GGA-PBEsol predicts that a neutral Na vacancy (site 2 of 2) in Na₂BiInSe₄ [P2/m] (32-atom cell, from the pure elements) has a formation enthalpy of 2.7 eV.